DFT results

Task: estimate the DFT (r2SCAN) result for Ca2Zn2Ga (space group Immm).
Answer: principal component of the electric field gradient at the calcium site 1.08 ×10²¹ V/m², asymmetry parameter η of the Ca EFG tensor 0.13, abs(C_Q) for Ca 1.06 MHz, highest Ca NQR frequency 0.227 MHz, principal component of the electric field gradient at the zinc site 1.96 ×10²¹ V/m² and asymmetry parameter η of the Zn EFG tensor 0.96

Task: estimate the DFT (r2SCAN) result for Ni3GeSe2S2 (space group C2).
Answer: principal component of the electric field gradient at the sulfur site 10.4 ×10²¹ V/m², asymmetry parameter η of the S EFG tensor 0.07, abs(C_Q) for S 17.5 MHz and highest S NQR frequency 8.77 MHz

Task: estimate the r2SCAN+rVV10 result for CaPO3F·2H2O (space group P-1).
Answer: principal component of the electric field gradient at the fluorine site 16.2 ×10²¹ V/m² and asymmetry parameter η of the F EFG tensor 0.04

Task: estimate the DFT (r2SCAN) result for Rb2K5Au3O2 (space group I4/mmm).
Answer: principal component of the electric field gradient at the rubidium site -8.25 ×10²¹ V/m², asymmetry parameter η of the Rb EFG tensor 0.00, abs(C_Q) for Rb 26.6 MHz, highest Rb NQR frequency 13.3 MHz, principal component of the electric field gradient at the oxygen site 0.39 ×10²¹ V/m² and asymmetry parameter η of the O EFG tensor 0.00

Q: What does DFT (r2SCAN) give for Ba3Sr3InGa2 (space group P-62m)?
A: The principal component of the electric field gradient at the gallium site is 6.54 ×10²¹ V/m², the asymmetry parameter η of the Ga EFG tensor is 0.85, the abs(C_Q) for Ga is 27.0 MHz and the highest Ga NQR frequency is 15.1 MHz.

Q: What does r2SCAN+rVV10 give for Bi2Te2S (space group P2_1/m)?
A: The principal component of the electric field gradient at the sulfur site is -6.19 ×10²¹ V/m², the asymmetry parameter η of the S EFG tensor is 0.40, the abs(C_Q) for S is 10.4 MHz and the highest S NQR frequency is 5.33 MHz.

Q: What does DFT (r2SCAN) give for Sr3AlSn3 (space group C2/m)?
A: The principal component of the electric field gradient at the aluminum site is 0.29 ×10²¹ V/m², the asymmetry parameter η of the Al EFG tensor is 0.64, the abs(C_Q) for Al is 1.04 MHz and the highest Al NQR frequency is 0.292 MHz.

Task: estimate the DFT (r2SCAN) result for Au2AlSn (space group P21/m).
Answer: principal component of the electric field gradient at the aluminum site -1.47 ×10²¹ V/m², asymmetry parameter η of the Al EFG tensor 0.89, abs(C_Q) for Al 5.21 MHz, highest Al NQR frequency 1.40 MHz, principal component of the electric field gradient at the tin site 2.97 ×10²¹ V/m² and asymmetry parameter η of the Sn EFG tensor 0.79